{"formula": "Ba4N2FCl", "sg": "R-3m", "xc": "HSE06", "volume of the conventional unit cell (hexagonal axes, Z = 3) [Å³]": 607.1}
{"formula": "PdSeS", "sg": "P2_1", "xc": "vdW-DF3-opt2", "conventional cell volume [Å³]": 122.4, "number of formula units Z": 2}